Calculated properties

We ran DFT-LDA on zinc-blende BiIn and found that its unit-cell volume is 297.4 Å³ and its number of atoms in the cell is 8.

When HfW3Se4Te4 [Pmm2, No. 25] is calculated with r²SCAN+rVV10, the unit-cell volume is 291.0 Å³, the number of formula units Z is 1 and the volume per atom is 24.25 Å³.

When Hf2ZrN4 [C2/m] is calculated with r2SCAN meta-GGA, the unit-cell volume is 186.3 Å³ and the number of formula units Z is 2.

When LiCdPTe4 [I-4] is calculated with WC, the unit-cell volume (14 atoms) is 450.7 Å³.

When NaICl [P1, No. 1] is calculated with HISS, the unit-cell volume (6 atoms) is 200.0 Å³.

We ran r²SCAN+rVV10 on RbAlS2 [I-42d] and found that its unit-cell volume is 414.9 Å³, its number of formula units Z is 4 and its volume per atom is 25.93 Å³.

When Ga3In2N5 [R3m, No. 160] is calculated with GFN1-xTB (tight binding), the unit-cell volume (hexagonal axes) is 433.7 Å³ and the number of formula units Z is 3.

We ran r2SCAN meta-GGA on Be3CdSe2Te2 [C2] and found that its unit-cell volume is 358.9 Å³ and its number of formula units Z is 2.

When Ni3Co3W2 [R32, No. 155] is calculated with DFT (PBEsol), the unit-cell volume (hexagonal axes, Z = 3) is 276.8 Å³ and the volume per atom is 11.53 Å³.

We ran AM05 on NbRu3O8 [C2/m] and found that its unit-cell volume is 258.4 Å³ and its number of atoms in the cell is 24.

We ran HSE06 hybrid DFT on Si2As2O [Cmc21, No. 36] and found that its unit-cell volume (Z = 4) is 408.5 Å³.

When CuAgCd [I4mm, No. 107] is calculated with HSE06 hybrid DFT, the unit-cell volume is 100.4 Å³, the number of atoms in the cell is 6 and the volume per atom is 16.74 Å³.